DFT results

r2SCAN predicts that PuS [R-3m] has an unscreened Drude plasma energy of 0.75 eV, a minimum unscreened ħω_p over polarizations of 0.41 eV, a lowest-energy plasmon of 13.47 eV, a quasi-static Q_LSPR (−ε_1/ε_2) at 633 nm of 0.16, a solar absorptance of an opaque sample of 50 % and a visible light transmittance of a 10 nm film of 44 %.

the RPA on the bulk modulus (on r2SCAN's orbitals) predicts that Zr4BN3 [P63/mmc] has a bulk modulus K calculated within the RPA of 233 GPa.

r2SCAN predicts that SrFeAl11 [C2/m] has a net magnetic moment μ of 0.0 μ_B/atom.

r2SCAN gives Cu3WO6 [Pa-3] a bulk-to-shear modulus ratio of 2.27, a longitudinal elastic wave velocity (v_l) of 5.57 km s⁻¹, a shear wave velocity of 2.94 km s⁻¹, a mean sound speed of 3.28 km s⁻¹, a θ_Debye of 431 K and an amorphous limit of the lattice thermal conductivity of 1.2 W m-1 K-1.

r2SCAN gives largely disordered Be3W/amorphous ZrO2 (remark: a learned potential made the glass) a vacuum work function of the electrode cleaved from the insulator of 4.289 eV and an unrelaxed W_ad of 3.529 J/m2.

r2SCAN gives Be4OS3 [Pmn21] a density of 2.51 g/cm3, an energy relative to the most stable decomposition products of 134 meV per atom and a cohesive energy of the solid of 4.88 eV atom⁻¹.

r2SCAN with HSE06 band edges predicts that Cl replacing O in Hf3SiO8 [I-42m] (atomic position 8i: 0.2, 0.2, 0.42) (remark: further charges may be stable) has a N_unpaired (q = +1) of 0.00 and a N_unpaired (q = 0) of 1.

r2SCAN+rVV10 gives Ca2HgBr6 [C2/m] a mean Ca Bader volume of 13.6 Å^3, a mean Hg Bader volume of 21.3 Å^3 and a mean Br Bader volume of 38.5 Å^3.

r2SCAN gives YIn2F4 [I4/mmm] a color coordinate L* of 82, an a* of 0.00, a colour coordinate b* of 1 and a metric chroma C*_ab of 1.

r2SCAN with HSE06 band edges predicts that Mg on the Ba site in Ba3MgSb2O9 [P63/mmc] (4f position, fractional coordinates 1/3, 2/3, 0.09, growth conditions that best promote this defect) has a defect formation energy at the valence band maximum (q = +2) of 2.04 eV, a defect formation energy at the valence band maximum (q = +1) of 1.46 eV, a defect formation energy at the valence band maximum (q = 0) of 2.14 eV, a defect formation energy at the valence band maximum (q = -1) of 6.78 eV and a defect formation energy at the valence band maximum (q = -2) of 10.45 eV.

r2SCAN+rVV10 predicts that LiPbGdSe3 [C2/m] has an enthalpy of formation of -1.5 eV atom⁻¹.

In experiments on In (I4/mmm), the mean surface energy is 0.63 J/m² (generally measured just below melting point). r2SCAN predicts that the (110) surface plane of indium metal (In) [I4/mmm] (terminated by a half layer of In, with In beneath) has a specific surface energy of 0.5 J/m2.

r2SCAN+rVV10 shifted to the HSE06 gap predicts that C20H14N6PdS4 [P-1] has a long-wavelength limit of the optical refractive index n_∞ of 2.17, an electronic dielectric constant of 4.69, a n at 589 nm of 2.61, a birefringence Δn at long wavelengths of 0.600, a birefringence at a wavelength of 589 nm of 1.393 and a direct-transition absorption onset at α = 1 × 10⁴ cm⁻¹ of 1.20 eV.

r2SCAN predicts that Fe2Pd8Te [C2/m] has a Fe 3d PDOS at E_F (states/eV/Fe atom) of 0.89, a Pd 4d PDOS at E_F (states/eV/Pd atom) of 0.37, a Te 5s PDOS at E_F (states/eV/Te atom) of 0.089 and a Te 5p PDOS at E_F (states/eV/Te atom) of 0.54.

As measured, unstrained AgGaS2 (I-42d) has a band gap of 2.7 eV. r2SCAN gives chalcopyrite silver gallium disulfide ((100) biaxial strain, ε_∥ = +1.6%, ε_⊥ = 0) a computed band gap of 1.4 eV.

r2SCAN predicts that MgPd6Si4 [P-6m2] has a resistivity–mean free path product along the worst axis of 19.9 ×10⁻¹⁶ Ω m².

r2SCAN+rVV10 and r2SCAN gives strontium tetrafluoroborate (Sr(BF4)2) [P-3m1] a Fröhlich coupling constant α for electrons of 4.54, an electron polaron stabilization energy of 246 meV, a conduction-band polaron mass of 2.3 m_e, a Fröhlich polaron coupling constant for holes of 15.1 and a mean polar LO phonon energy of 51 meV.

HSE06 predicts that ZnIn2SnP4 [I-42m] has a computed direct gap E_g^dir of 1.46 eV, a computed E_g (with SOC) of 1.43 eV and a computed direct band gap with SOC of 1.43 eV.

r2SCAN+U+rVV10 gives Fe2Ge2O3Cl8 [P-3] an atomic volume of 27 Å³ per atom.

r2SCAN gives YAu7Zn5 [Imm2] an average net Bader charge per Y atom of 1.89 e, an average net Bader charge per Au atom of -0.60 e and an average net Bader charge per Zn atom of 0.46 e.

r2SCAN predicts that Sr2BiAlO6 [P21/c] has a single-crystal elastic constant C11 of 269 GPa, a single-crystal elastic constant C12 of 82.6 GPa, a single-crystal elastic constant C13 of 124 GPa, a single-crystal elastic constant C22 of 271 GPa, a single-crystal elastic constant C23 of 92.8 GPa and a single-crystal elastic constant C33 of 237 GPa.

r2SCAN+rVV10 predicts that amorphous ZnGaWOx (Zn:Ga:W = 60:20:20) (remark: a learned potential made the glass; this method failed its lab check; its conductivities tend to be low) has an Allen–Feldman thermal conductivity κ_AF at T = 100 K of 0.398 W m-1 K-1, an Allen–Feldman thermal conductivity κ_AF at T = 150 K of 0.508 W m-1 K-1, an Allen–Feldman thermal conductivity κ_AF at T = 200 K of 0.581 W m-1 K-1, an Allen–Feldman thermal conductivity κ_AF at T = 250 K of 0.631 W m-1 K-1, an Allen–Feldman thermal conductivity κ_AF at T = 400 K of 0.711 W m-1 K-1 and an Allen–Feldman thermal conductivity κ_AF at T = 500 K of 0.736 W m-1 K-1.

r2SCAN+rVV10 predicts that BiInTe [Pnma] (temperature: 600 K) has a force from third-order IFCs as % of that from second-order IFCs at classical thermal displacements of 28, a 100 × τ_4ph⁻¹/τ_total⁻¹ for heat-carrying modes of 18 and a coherences' conductivity κ_C as a percentage of total lattice thermal conductivity of 5.

r2SCAN predicts that a Si vacancy complexed with F replacing O in hafnon (hafnium(IV) silicate) (remark: the host may rearrange around F_O–v_Si(+2); a lower state of F_O–v_Si(+2) may be missing; F_O–v_Si can rearrange into a lower defect; v_Si(+1) can rearrange into a lower defect; the host may rearrange around v_Si(+1); v_Si can rearrange into a lower defect) has a complex binding energy (energy released on pairing) for F_O⁺¹ + V_Si⁺¹ → (F_O–V_Si)⁺² of 3.36 eV.

PBEsol+DMFT predicts that TiAu2 [I4/mmm] has a largest screened d-shell local moment in the paramagnetic phase of 0.408 Bohr magnetons, a maximum short-time (τ = 0) d-shell moment of 1.687 Bohr magnetons and a quasiparticle mass enhancement 1/Z of 1.460.

DD-RSH-CAM gives Cu on the Al site in chalcopyrite copper aluminum selenide a (−2/−1) CTL above the VBM of 2.04 eV and a (−2/−1) CTL below the CBM of 1.00 eV.

r2SCAN gives Sc2TiZn6 [P6/mmm] a shear modulus of elasticity of 64.3 GPa, an elastic modulus of 157 GPa, a transverse contraction ratio of 0.22, a density of 5.99 g/cm3, a K of 91.0 GPa and a universal anisotropic index of 0.23.

HSE06 predicts that ZrTi2SSe5 [P3m1] (in the ZrSn2SSe5 lattice) has a computed band gap of 0.9 eV.

HSE06 predicts that K3NpPu2O9 [P-3m1] has a computed direct gap E_g^dir of 2.33 eV.

r2SCAN predicts that Ba2LaCu6 [P6/mmm] has a closest Cu–Cu contact distance of 2.46 Å, a NN La–Cu separation of 3.23 Å and a NN Ba–Cu separation of 3.30 Å.

r2SCAN+rVV10 with HSE06 band edges gives a S vacancy in bulk Janus 3R-molybdenum sulfoselenide (growth conditions most conducive to defect formation) a defect formation energy at the valence band maximum (q = +1) of 2.25 eV, a defect formation energy at the valence band maximum (q = 0) of 1.76 eV, a defect formation energy at the valence band maximum (q = -1) of 2.63 eV and a defect formation energy at the valence band maximum (q = -2) of 3.94 eV.

r2SCAN gives Sc4Zn3Al [R-3m] a bulk modulus K of 82 GPa.